Task: estimate the HISS result for MnFeZn4 (Immm) (+2.25% shear strain between [100] and [001]).
Answer: DOS near EF (about ±0.2 eV) 0.203 states/eV per atom, spin polarization around the Fermi energy -24.56 % and largest on-site spin moment 4.156 μB

Task: estimate the DFT-PBEsol result for the (110) facet of Fr2TeS2 (Cmc21) (19.2 Å film).
Answer: computed smallest direct gap 1.294 eV